Calculated properties

Within r²SCAN, Ta2LiNaS4 (space group No. 164) is found to have a conventional cell volume of 133.3 Å³, a number of atoms in the cell of 8 and a volume per atom of 16.66 Å³.
MoW2N3 (space group No. 38) was studied in GGA-PBEsol, where its cell volume V equals 120.4 Å³ and its number of atoms in the cell equals 12.
vanadium dihydride (space group No. 139) was studied in r²SCAN, where its unit cell volume (Z = 2) equals 39.60 Å³ and its volume per atom equals 6.600 Å³.
Ni7Fe3Gd2 (space group No. 10) was studied in r²SCAN, where its cell volume (12 atoms) equals 167.5 Å³.
Within GGA-PBE, Na4AsBr (space group No. 139) is found to have a cell volume V (Z = 2) of 348.1 Å³ and a volume per atom of 29.00 Å³.
Within r²SCAN, Sc3BO2 (space group No. 194) is found to have a volume of the unit cell (12 atoms) of 147.7 Å³.
AlZn2LiO4 (space group No. 121) was studied in MACE-MPA-0 (machine-learned potential), where its volume of the conventional unit cell equals 183.2 Å³ and its number of formula units Z equals 2.
Within r²SCAN, Heusler BiPd2Y is found to have a conventional cell volume (16 atoms) of 327.5 Å³.
Within PET-OMat-S+D3(BJ) (machine-learned potential), beryllium selenide (space group No. 164) is found to have a conventional cell volume of 70.71 Å³ and a number of formula units Z of 2.
MnGe2 (space group C2/m) was studied in r²SCAN, where its cell volume equals 195.0 Å³, its number of formula units Z equals 4 and its volume per atom equals 16.25 Å³.
Within r²SCAN, Fe3GaSi2 (space group P6/mmm) is found to have a volume of the unit cell (Z = 1) of 80.93 Å³.
Tl2ZrCl4IBr (space group Cm) was studied in vdW-DF3-opt1, where its volume of the unit cell equals 534.9 Å³, its number of atoms in the cell equals 18 and its volume per atom equals 29.72 Å³.